First-principles data

[DFT-PBEsol] Cd3 Hg1 S3 Se1 [P1]: unit-cell volume = 413.0 Å³, number of atoms in the cell = 16
[DFT-PBEsol] Ca2 Ni3 P4 Pt1 [P-4m2]: cell volume = 146.4 Å³, number of formula units Z = 1, volume per atom = 14.64 Å³
[MACE-MPA-0 (machine-learned potential)] Fe1 Mn2 Si1 [P4/mmm]: unit cell volume = 45.30 Å³, number of formula units Z = 1
[DFT-r2SCAN] B2 ScRh [Pm-3m]: unit-cell volume (Z = 1) = 33.16 Å³, volume per atom = 16.58 Å³
[DFT-r2SCAN] lutetium orthoniobate (LuNbO4) [I41/amd]: unit cell volume (24 atoms) = 336.5 Å³
[rev-vdW-DF2] C3 Ta1 Ti1 W1 [P-6]: volume of the conventional unit cell (Z = 1) = 65.36 Å³, volume per atom = 10.89 Å³
[DFT-r2SCAN] Zr4AsTe5 [R-3m]: unit cell volume (hexagonal axes, Z = 3) = 850.2 Å³, volume per atom = 28.34 Å³
[r2SCAN+rVV10] Ga2 Se2 Te1 [Cc]: unit-cell volume = 532.6 Å³, number of formula units Z = 4